When CaZnGe [F4̄3m, cubic] is calculated with MS1, the E_form is -0.31 eV atom⁻¹.
We ran r²SCAN on wurtzite-stannite Li₂CdGeS₄ (at 600 K) and found that its lattice thermal conductivity is 2.2 W/m-K, its κ_lat without phonon-isotope scattering is 2.2 W/m-K, its κ_L at 100 nm grain size is 1.5 W/m-K, its thermal diffusivity due to phonons is 1.2 mm²/s, its C_V/V is 1.87 MJ/(m³ K) and its anharmonic linewidth/frequency (heat-capacity-weighted, %) is 3.9.
We ran r²SCAN on Fe₂Ni₃ [I4/mmm, tetragonal] and found that its compression modulus is 200 GPa.
When Sr₂Ca₂BiSbO [I4mm, tetragonal] (at 300 K) is calculated with r2SCAN+rVV10, the frequency at 50% cumulative lattice thermal conductivity is 44 cm^-1 and the frequency at 90% cumulative lattice thermal conductivity is 186 cm^-1.
When Sr₂InReO₆ [P2₁/c, monoclinic] is calculated with r²SCAN, the first-order pressure coefficient of the electronic gap is -7.7 meV/GPa, the theoretical dE_g/d ln V is 1.25 eV, the theoretical direct-gap volume deformation potential a_V is 0.84 eV, the normalized volume derivative of the magnetic moment, (V/M)(dM/dV) is 0.07 and the hydrostatic bulk modulus is 162 GPa.
When F on O's site in K4Ru2OCl10 [I4/mmm] is calculated with r2SCAN+rVV10 with HSE06 band edges, the no-phonon line energy for hole trapping by the defect in charge state 0 is 1.18 eV, the lattice relaxation energy for hole capture by the 0 charge state is 0.21 eV, the mean phonon energy E_ph for capture of a hole by the 0 charge state is 31 meV, the HR factor S, lower limit (h⁺ capture, charge state 0) is 6.7, the classical barrier for nonradiative hole capture in charge state 0 is 1.16 eV and the vertical emission energy for radiative hole capture by the 0 state is 0.98 eV.
When C₂H₆N₄O₄PRb [Fdd2, orthorhombic] is calculated with r²SCAN, the r2SCAN-calculated gap in the absence of spin-orbit effects is 5.96 eV.
When YPd8 [I4/mmm] is calculated with r²SCAN, the bare plasma frequency ω_pl is 4.68 eV, the Fermi velocity v_F (rms) is 3.46 ×10⁵ m/s, the resistivity–mean free path product (ρλ) is 10.1 ×10⁻¹⁶ Ω m², the ω_p,min is 4.59 eV, the max. plasma freq. is 4.85 eV and the product of bulk resistivity and mean free path (ρ_0λ) along the optimal axis is 8.99 ×10⁻¹⁶ Ω m².
When Hf₃Cu [P4/mmm, tetragonal] is calculated with GGA-PBEsol (remark: without LO-TO splitting), the highest-frequency Γ mode without LO–TO splitting is 161 cm^-1.
We ran r²SCAN on Mg7Sn [I4/mmm] and found that its E_form is -0.06 eV atom⁻¹.
When W4Mo3 [I4/mmm] is calculated with r²SCAN, the maximum ρλ over the transport axes is 8.93 ×10⁻¹⁶ Ω m².
We ran LAK on La₇In [Fm3̄m, cubic] (remark: doubtful: it includes the strain energy of another functional's geometry) and found that its E_form is -0.09 eV atom⁻¹.